Calculated properties

Q: What does GGA-PBEsol give for KInBa$_{2}$Br$_{6}$ (R3)?
A: The hole mass (harmonic mean over directions) is 4.636 m_e.

Q: What does TASK give for Mg6S5Se (P-3m1)?
A: The hole mass (harmonic mean over directions) is 0.583 m_e.

Task: estimate the rVV10 result for PSF$_{3}$ (thiophosphoryl trifluoride) (Pmn2$_{1}$).
Answer: hole mass (harmonic mean over directions) 1.991 m_e, shear modulus (Hill average) 5.30 GPa, Young's modulus (Hill average) 13.25 GPa and Poisson's ratio (Hill average) 0.251

Task: estimate the GGA-PBEsol result for YNbO$_{4}$ (yttrium niobate) (I4$_{1}$/amd).
Answer: hole mass (harmonic mean over directions) 1.493 m_e, shear modulus (Hill average) 42.60 GPa, Young's modulus (Hill average) 115.7 GPa, elastic constant C11 236.1 GPa, elastic constant C12 70.76 GPa and elastic constant C13 85.11 GPa

Q: What does GGA-PBEsol give for MgTiO$_{3}$ (magnesium metatitanate) (P4mm) (remark: doubtful)?
A: The hole mass (harmonic mean over directions) is 1.376 m_e.

Task: estimate the LDA result for AgGaSe$_{2}$ (AGSe) (Ibam).
Answer: hole mass (harmonic mean over directions) 0.867 m_e

Q: What does GGA-PBEsol give for BeCu2Cl4 (I-42m)?
A: The hole mass (harmonic mean over directions) is 1.835 m_e, the shear modulus (Hill average) is 13.67 GPa, the Young's modulus (Hill average) is 36.07 GPa, the elastic constant C11 is 43.19 GPa, the elastic constant C12 is 21.66 GPa and the elastic constant C13 is 31.31 GPa.

Task: estimate the N12 result for Sc$_{2}$InB$_{2}$N$_{5}$ (P$\bar{1}$).
Answer: hole mass (harmonic mean over directions) 0.846 m_e